Simulation summary

r2SCAN meta-GGA run on Sn8Ca in R-3m, #166 finished: volume = 34.1 Å³ per atom
r2SCAN meta-GGA run on TiMnRu2 in Fm-3m finished: volume = 14.0 Å³ per atom